formula & space group & case & functional & result & experiment \\
\hline
Ga2GeTe & I-42d & - & r²SCAN+rVV10, quasi-harmonic to first order, at constant pressure, with the electrons' part, if any & heat capacity at constant pressure at 300 K by r2SCAN 95.2 J/(mol K) & - \\
Cs2PtF6 & P-3m1 & - & DFT (r2SCAN) & isochoric heat capacity (50 K) 75.6 J/(mol K); isochoric heat capacity (100 K) 123.3 J/(mol K); isochoric heat capacity (200 K) 171.0 J/(mol K); isochoric heat capacity (298 K) 193.5 J/(mol K); isochoric heat capacity (600 K) 215.1 J/(mol K); isochoric heat capacity (1000 K) 221.4 J/(mol K) & - \\
Mn5B2 & C2/c & +3% uniaxial deformation along [010] & PBEsol+DMFT & electronic heat capacity coefficient γ 37.611 mJ/(mol K²) & - \\
CsC8 & P6/mmm & - & DFT (r2SCAN) & energy above hull 0.0 meV/atom; cohesive energy 6.92 eV/atom; states at Fermi level 0.21 per eV per atom; unenhanced Sommerfeld coefficient 4.50 mJ/(mol K²); density 2.96 g/cm³ & CsC8 (phase not stated): Sommerfeld coefficient = 5.67 mJ/(mol K²) (low-temperature specific heat) \\
TiAlH6 & R-3 & - & PBEsol+DMFT & electronic heat capacity coefficient γ 7.912 mJ/(mol K²) & - \\
LaVSi3 & P63/mmc & - & DFT (r2SCAN) & energy above hull 29 meV/atom; cohesive energy 5.14 eV/atom; states at Fermi level 0.15 per eV per atom; unenhanced Sommerfeld coefficient 1.75 mJ/(mol K²); density 4.97 g/cm³ & - \\
Co2Ni3 & Immm & lattice fixed to that of Rh2Ni3 & PBEsol+DMFT & electronic heat capacity coefficient γ 187.25 mJ/(mol K²) & - \\
MoSeTe & P3m1 & - & PBEsol+DMFT & electronic heat capacity coefficient γ 2.319 mJ/(mol K²) & - \\